First-principles data

- Co5RhIr4 (P-1): r2SCAN E_f 0.06 eV/atom
- K2MoOCl5 (Pnma), (001) surface, ending in Cl over OCl and Cl, from the bulk band edges: r²SCAN+rVV10 E_vac − E_VBM 6.58 eV
- C6H16Cu2F4N2O6P2 (P21/c): r²SCAN+rVV10 c-axis hole mass mh,c 14 m₀
- BH3Se (Pmc21): HSE06 calculated direct band gap 5.55 eV, calculated SOC-corrected band gap 5.42 eV
- Zr2Rh/Ge(110) stack: r2SCAN interface energy -0.14 J/m²
- La2Rh2CuGe3 (Amm2): r2SCAN modulus of rigidity 62.1 GPa, Young's modulus 157 GPa, Poisson ratio 0.26, D_calc 8.04 g/cc, bulk modulus 111 GPa, universal anisotropy index A^U 0.17
- Sr8In (I4/mmm): r2SCAN density of states at the Fermi energy 0.78 per eV per atom
- chromium(III) sulfate (R-3): r²SCAN+U antiferromagnetic transition temperature 14 K, MFA critical temperature Tc 26 K, Weiss temperature θW 7.3 K; vs experiment: Curie-Weiss temperature 11 K (fit above 11 K)
- scandium(III) sulfide (P-3m1): r²SCAN+rVV10 shifted to the HSE06 gap n⊥c (λ = 589 nm) 2.84, refractive index along the c axis at 589 nm 2.55
- Sr2PdPt3Bi4 (P-4m2): r²SCAN+rVV10 R(450 nm) 39 %, R(550 nm) 45 %, R(633 nm) 51 %, R(650 nm) 51 %
- NiPtCu (Imm2): r2SCAN dNN(Pt–Cu) 2.58 Å, dNN(Ni–Cu) 2.60 Å
- Co3RuAl4 (P4/mmm): r2SCAN density of states at the Fermi energy 0.24 per eV per atom